First-principles data

LiLu₂NbO₆ [#2] by hybrid DFT (HSE06) => total magnetic moment 0.00 μB per formula unit
InAlO₃ [#194] by DFT (r2SCAN) => total magnetic moment per formula unit 0.00 μB
AsTeSe [#12] by r2SCAN+rVV10 => total spin moment 0.00 μB per formula unit
PtTe2 [P-3m1] by r2SCAN+rVV10 => net magnetic moment 0.00 μB per formula unit
BaMoWO₆ [#149] by HSEsol (remark: another spin order may be lower) => magnetic moment 2.00 μB per formula unit
Pt₁₃Te₂₃ [#157] by r2SCAN+rVV10 => total magnetic moment 0.00 μB per formula unit
NiO [Fm-3m] by DFT (PBE) => total magnetic moment per formula unit 0.00 μ_B
FeCoPd2 [Pmmm] by revPBE (remark: another spin order may be lower) => total spin moment per formula unit 5.55 μB
Ti₃O(PO₄)₃ [#11] by r2SCAN+U => total spin moment 0.00 μB/formula unit
Ag₂GeBr₆ [#12] by r2SCAN+rVV10 => total magnetic moment per formula unit 0.00 μ_B
Rh₈CoNi [#10] by DFT-LDA (remark: another spin order may be lower) => magnetic moment 2.65 μB/formula unit
Fe₇Co₅PdNi [#99] by DFT (PBEsol) (remark: another spin order may be lower) => total magnetic moment per formula unit 28.47 μB
Mn2MoO4 [Fd-3m] by DFT (r2SCAN) => magnetic moment 8.00 μB per formula unit
IrB [#216] by DFT (r2SCAN) => net magnetic moment 0.00 μB per formula unit
SrNi₃O₆ [#12] by r2SCAN+U => magnetic moment per formula unit 0.00 μB
KY₃H₄F₆ [#225] by hybrid DFT (HSE06) => total magnetic moment 0.00 μB per formula unit